compound & symmetry & case & method & remark & result & experiment \\
\hline
C6H11I3N2 & P-1, #2 & - & r2SCAN+rVV10 & - & carbon 2p occupation number per atom 2.9; centroid of the occupied C 2p PDOS (E_VBM = 0) -5.63 eV; hydrogen 1s occupation number per atom 0.7; centroid of the occupied H 1s PDOS (E_VBM = 0) -6.01 eV; nitrogen 2p occupation number per atom 2.9; centroid of the occupied N 2p PDOS (E_VBM = 0) -6.33 eV & - \\
Mg3SeS2 & Immm & V on Mg's site, site 4i at 0 0 0.33, in the growth that favours it most & r2SCAN with HSE06 band edges & - & defect formation energy at mid-gap 0.31 eV & - \\
ZrAuZn4 & P6/mmm & -0.8% biaxial strain in the (11-20) plane & PET-MAD-S 1.6 (machine-learned potential) & without LO-TO splitting & highest phonon wavenumber at q = 0 (without LO–TO splitting) 236 1/cm & - \\
tetragonal InTe & I4/mcm, #140 & - & r2SCAN + spin-orbit coupling & The undoped crystal's own electrons and holes change the coefficient by 10 μV/K or more up to 10¹⁹ per cm³ at 300 K, up to 10²⁰ at 600 K and up to 10²⁰ at 900 K, and the second set's often at heavier doping and lower temperature too. Those values, of which some even have their sign reversed, hang on the overlap, and on giving electrons and holes the same relaxation time. r2SCAN can close a real gap. HSE06 gives these bands a gap of 0.15 eV & ratio of a-axis electrical conductivity to relaxation time at room temperature without doping 3.0 ×10¹⁸ per Ω m s; ratio of a-axis electrical conductivity to relaxation time at 600 K without doping 6.2 ×10¹⁸ per Ω m s; ratio of a-axis electrical conductivity to relaxation time at 900 K without doping 10 ×10¹⁸ per Ω m s; intrinsic σ/τ along c at room temperature 2.4 ×10¹⁸ per Ω m s; intrinsic σ/τ along c at 600 K 4.7 ×10¹⁸ per Ω m s; intrinsic σ/τ along c at 900 K 7.5 ×10¹⁸ per Ω m s & - \\
CSi2 & C2/m, #12 & - & DFT-PBEsol & without LO-TO splitting & highest phonon wavenumber at q = 0 (without LO–TO splitting) 961 1/cm & - \\
Cs3Ba2PaTe6 & C2/m & - & r2SCAN+rVV10 & - & cesium 5p occupation number per atom 6.0; centroid of the occupied Cs 5p PDOS (E_VBM = 0) -8.19 eV; barium 5p occupation number per atom 6.0; centroid of the occupied Ba 5p PDOS (E_VBM = 0) -12.52 eV; protactinium 6d occupation number per atom 2.8; protactinium 5f occupation number per atom 1.7 & - \\
C13H10BrNO & P2_1, #4 & - & r2SCAN+rVV10 & - & energy above hull (E_hull) 253 meV/atom; E_coh per atom 5.16 eV atom⁻¹; ρ 1.76 g cm⁻³ & - \\
CaRhAsF & P4/nmm, #129 & - & DFT-r2SCAN & - & E_f -2.14 eV atom⁻¹ & - \\
Sr2Ag3Au2 & C2/m & - & DFT-r2SCAN & - & PDOS(E_F) of strontium 4d orbitals per eV per atom of Sr 0.42; PDOS(E_F) of silver 4d orbitals per eV per atom of Ag 0.031; PDOS(E_F) of gold 5d orbitals per eV per atom of Au 0.042 & - \\
BiGaTeO6 (11-20) & P312, #149 & terminated by a half layer of O over a half layer of O and O, from the bulk band edges & DFT-HSE06 & - & surface ionization potential (IP) 7.21 eV & - \\
a-Si-Ti-Nb-O (cation ratio Si:Ti:Nb = 39:31:30) & - & - & r2SCAN+rVV10 & a learned potential made the glass & mass density 3.27 g cm⁻³ & - \\
La3Pt2In3 & P-62m & - & DFT-r2SCAN & - & lanthanum 5d occupation number per atom 2.1; occupied La 5d band center relative to the Fermi level -2.48 eV; lanthanum 4f occupation number per atom 0.2; occupied La 4f band center relative to the Fermi level -1.87 eV; platinum 5d occupation number per atom 8.9; occupied Pt 5d band center relative to the Fermi level -3.24 eV & - \\
Sr2TiMnSe6 & P-3m1, #164 & - & TM & doubtful: it includes the strain energy of another functional's geometry & E_f -1.28 eV atom⁻¹ & - \\
Hf2MnAu9 & P4/mmm, #123 & - & DFT-r2SCAN & - & E_f -0.21 eV atom⁻¹ & - \\
Zr2Rh2Ga & Immm & - & DFT-r2SCAN & - & ρ × λ (worst axis) 19.2 ×10⁻¹⁶ Ω m² & - \\
NiAs-type RhTe(10-10) with a cubic NbO(100) overlayer & - & - & r2SCAN+rVV10 & - & ideal work of separation (W_sep) 2.66 J m⁻²; shortest interatomic distance across the interface 2.65 Å; ΔΦ (NbO relative to RhTe) -1.71 eV & - \\
Be2MnTe3 & Imm2, #44 & - & r2SCAN+rVV10 & - & magnetic moment 0.00 μ_B/atom & - \\
MgBeZn4S6 & P3m1, #156 & - & PET-OMat-S (machine-learned potential) & - & lowest zone-centre optic mode frequency (negative when imaginary) 41.99 1/cm; average lattice thermal conductivity at room temperature 9.957 W/mK; κ_L (⊥ c, 300 K) 10.58 W/mK; lattice thermal conductivity in the c direction at room temperature 8.719 W/mK; average lattice thermal conductivity of the isotopically pure crystal at room temperature 10.40 W/mK & - \\
Ti4Co2Ni3 & C2/m, #12 & - & DFT-r2SCAN & - & PDOS(E_F) of titanium 3d orbitals per eV per atom of Ti 0.81; PDOS(E_F) of cobalt 3d orbitals per eV per atom of Co 0.36; PDOS(E_F) of nickel 3d orbitals per eV per atom of Ni 0.39 & - \\
Cu2B2Se3S & C2, #5 & - & DFT-r2SCAN & - & largest linear electro-optic coefficient 1.03 pm/V; maximum n³r 25.5 pm/V; maximum electro-optic figure of merit n³r/ε (ε along the field) 2.65 pm/V & - \\
orthorhombic Pb3O4(110) with a hexagonal InN(10-10) overlayer & - & - & r2SCAN+rVV10 & - & ideal work of separation (W_sep) 1.35 J m⁻²; shortest interatomic distance across the interface 2.15 Å; interfacial dipole shift 0.51 eV & - \\
hexagonal TiB2 & - & 600 K & DFT-r2SCAN & - & heat-carrier mean free path (median) 140 nm; v_median of heat-carrying phonons 6.9 km s⁻¹; median relaxation time τ of the heat carriers 17 ps & - \\
Ag2Cr2SbS6 & C2/m, #12 & - & DFT-r2SCAN & - & valence-band separation E_v1 − E_v2 within the VBM spin channel 0.94 eV & - \\
CuAgAuZn2 & Cmcm, #63 & - & DFT-r2SCAN & - & reflectivity (450 nm) 60 %; reflectivity (550 nm) 67 %; reflectivity (633 nm) 81 %; reflectivity (650 nm) 83 % & - \\
TaC & P6_3/mmc, #194 & - & DFT-r2SCAN & - & modulus of rigidity 230 GPa; Young modulus 561 GPa & TaC (B1, Fm-3m): shear modulus = 220 GPa (300 K); TaC (Fm-3m): Young's modulus = 550 GPa \\
arsenopyrite-type FeSbS & - & point defect F(S), at the allowed chemical potentials that minimize its formation energy & r2SCAN with HSE06 band edges & further charges may be stable & defect formation energy at the valence band maximum (q = +1) 1.74 eV; defect formation energy at the valence band maximum (q = 0) 2.17 eV; defect formation energy at the valence band maximum (q = -1) 3.26 eV & - \\
Tl2Pt5S6 & P21/c & - & DFT-r2SCAN & - & minimum platinum–sulfur bond distance d_min 2.30 Å; minimum thallium–sulfur bond distance d_min 3.09 Å & - \\
Ag2Sc2TiS6 & P-31m, #162 & 300 K & DFT-r2SCAN & - & κ_ph ∥ a 1.4 W/mK; κ_L along b 1.4 W/mK; lattice thermal conductivity along the c axis 0.52 W/mK & - \\
Mg3WN4 & Pmn21 & - & DFT-r2SCAN & - & dω/dP of the highest-frequency phonon 4.0 cm-1/GPa; −d ln ω_max/d ln V 0.56; lowest mode gamma of vibrations at 50 cm-1 or higher -0.3; B 128 GPa & - \\
KLiZnS2 & I-4m2, #119 & - & DFT-PBEsol & - & B_0 33 GPa & - \\
BaCuScTe2Se & Cmcm, #63 & point defect Zr(Sc), at the allowed chemical potentials that minimize its formation energy & r2SCAN+rVV10 with HSE06 band edges & further charges may be stable & defect formation energy at the valence band maximum (q = +1) -0.20 eV; defect formation energy at the valence band maximum (q = 0) 0.57 eV; defect formation energy at the valence band maximum (q = -1) 2.05 eV & - \\
Na2CS3 & C2/c, #15 & - & DFT-r2SCAN & - & linear pressure coefficient of E_g -81.6 meV/GPa; theoretical dE_g/d ln V 1.43 eV; theoretical a_V (lowest direct gap) 0.72 eV; bulk modulus −V(∂P/∂V) 17.5 GPa & - \\